Calculations on beta-Na$_{2}$S$_{2}$ with DFT (PBE) yield a cell length a of 4.512 Å. As measured, Na2S2 (P63/mmc) has a = 4.494, c = 10.228 Å (β, Li2O2 type, X-ray diffraction).

With hybrid DFT (HSE06), we obtain for Au1 K1 S1 (No. 63) an ε$_{inf}$ of 4.32, a refractive index (RI) of 2.08, a birefringence magnitude of 0.478, a below-gap reflectance of 0.123 and an electronic polarizability volume of 9.88 Å³ per formula unit.

Calculations on Ba1 Ga2 Te4 (No. 66) (at 600 K) with r²SCAN+rVV10 yield a lattice contribution to the thermal conductivity along a within one grain of size 100 nm of 1.0 W m⁻¹ K⁻¹, a κ$_{L}$ along b in a single 100 nm grain of 0.64 W m⁻¹ K⁻¹ and an intragranular κ$_{lat}$ along the c axis (grain size 100 nm) of 0.50 W m⁻¹ K⁻¹.

Calculations on Cu2 Ge2 Li3 (No. 166) with DFT (r2SCAN) yield a spectral width of the indefinite-permittivity range of 0.00 eV and an interband ε$_{2}$ averaged over 800–2500 nm of 29.

With DFT (r2SCAN), we obtain for the (130) facet of As1 C1 Cr3 (No. 63) (outermost layer As, subsurface 3 Cr) a shift of the outer As atoms toward the vacuum, relative to the slab midplane of 0.17 Å.

Calculations on Ag7 Co1 (No. 139) with PBEsol+DMFT (remark: not the ground state) yield a maximum long-time d-shell magnetic moment in the paramagnetic phase of 1.895 μ_B and an instantaneous d-shell moment (maximum over sites) of 1.966 μ_B.

With DFT (r2SCAN), we obtain for Cr4 Cu1 Ga1 Se8 (No. 216) a formation enthalpy of -0.8 eV/atom.

With DFT (r2SCAN), we obtain for Ce1 N6 Sr3 Th2 (No. 12) a mean atoms-in-molecules (AIM) charge on Sr of 1.44 e, a mean atoms-in-molecules (AIM) charge on Ce of 1.99 e, a mean atoms-in-molecules (AIM) charge on Th of 2.34 e and a mean atoms-in-molecules (AIM) charge on N of -1.83 e.

With DFT (r2SCAN), we obtain for Mn3Co4Ga5 (P2/m) a magnetic moment per atom of 1.2 μB per atom.

With r²SCAN+rVV10, we obtain for La6GeP4 (Cmcm) a cohesive energy of 5.50 eV/atom and a ρ of 5.33 g cm⁻³.

Calculations on Ga2 O7 Sb2 Sr1 (No. 155) with DFT (r2SCAN) yield an electron density-of-states effective mass of 3.5 m_e, a N$_{c}$ at 300 K of 1.7e+20 cm⁻³, an energy difference between the first and second conduction bands of 1.15 eV, a m$_{h}$ of 2.3 m_e, a valence-band density-of-states effective mass of 2.6 m_e and an effective density of states at the valence band edge at 300 K of 1e+20 cm⁻³.

Calculations on O vacancy in Lu6Ge4O17 (P2/c) (site 2e at 0 0.53 0.25) with hybrid DFT (HSE06) (remark: further charges may be stable) yield a (0/2+) charge transition level above the VBM of 2.17 eV and a (0/2+) charge transition level below the CBM of 3.21 eV.

Calculations on Cu1 Ni3 Pt12 (No. 123) with DFT (r2SCAN) yield a formation enthalpy of -0.1 eV/atom.

With DFT (r2SCAN), we obtain for Cu1 Ge1 La3 S7 (No. 173) a specific isochoric heat capacity c$_{v}$ at T = 298 K of 0.353 J/g·K.

Calculations on the (110) facet of C15 ScFe$_{2}$ (outermost layer a half-occupied layer of Fe, subsurface ScFe) with DFT (r2SCAN) yield a mean E$_{surf}$ of 2.09 J m-2 and a mean surface stress (f$_{xx}$ + f$_{yy}$)/2 (tension positive) of 0.6 N/m.

With r²SCAN with spin–orbit coupling, we obtain for Hg2 Mg1 S3 (No. 44) (remark: The undoped crystal's own electrons and holes change the coefficient by 10 μV/K or more up to 10¹⁸ per cm³ at 900 K, and the second set's often at heavier doping and lower temperature too. Those values hang on the gap, and on giving electrons and holes the same relaxation time. r2SCAN usually makes a gap too narrow. HSE06 gives these bands a gap of 1.53 eV) an intrinsic Seebeck coefficient at 600 K of -552 μV K⁻¹ and an intrinsic Seebeck coefficient at 900 K of -360 μV K⁻¹.